First-principles data

Ag2Te2Se (space group C2/m) by BEEF-vdW → cell volume V (10 atoms) 279.2 Å³, volume per atom 27.92 Å³
CaGa₂As₂ (space group R3̄m, no. 166) by HSE → unit cell volume (hexagonal axes) 346.9 Å³, number of atoms in the cell 15
KPrTe₄ (space group P4/nbm, no. 125) by r²SCAN → cell volume (Z = 2) 432.5 Å³
K₂Te (space group P4/nmm, no. 129) by HSE → volume of the unit cell (6 atoms) 254.0 Å³
Zr₂Co₂NiPd (space group C2/m, no. 12) by r²SCAN → conventional cell volume (12 atoms) 173.1 Å³
SbSeI (space group P3m1) by r²SCAN+D4 → unit cell volume 99.69 Å³, number of atoms in the cell 3, volume per atom 33.23 Å³
Cd₂Sn₂AsP₃ (space group P1, no. 1) by r²SCAN → unit cell volume (8 atoms) 209.5 Å³
InGaO₃ (space group R32, no. 155) by GGA-PBEsol → cell volume (hexagonal axes, 30 atoms) 334.3 Å³, volume per atom 11.14 Å³
Ag₄Ni₃MnO₈ (space group R3̄m, no. 166) by r²SCAN → cell volume (hexagonal axes, Z = 3) 552.0 Å³, volume per atom 11.50 Å³
In₂GaAs₂Sb (space group Cm, no. 8) by PET-OMat-S (machine-learned potential) → cell volume (12 atoms) 356.3 Å³, volume per atom 29.69 Å³
CoAgCu2 (space group P2/m) by GGA-PBEsol → volume of the conventional unit cell 50.33 Å³, number of atoms in the cell 4
Na₂CdGe₂Se₆ (space group Cc, no. 9) by r²SCAN → unit cell volume (44 atoms) 1226 Å³, volume per atom 27.87 Å³
TiTaMoSi6 (space group P2) by PET-OMAD-S (machine-learned potential) → volume of the conventional unit cell 123.9 Å³, number of atoms in the cell 9
Se₂I (space group C2/m, no. 12) by PET-OMat-S+D3(BJ) (machine-learned potential) → cell volume V (12 atoms) 362.9 Å³, volume per atom 30.24 Å³
SnSiO4 (space group P321) by GGA-PBEsol → unit cell volume (12 atoms) 234.4 Å³, volume per atom 19.53 Å³
RbV₄Cl₁₁ (space group Pmma, no. 51) by r²SCAN+U+rVV10 → unit cell volume (32 atoms) 749.8 Å³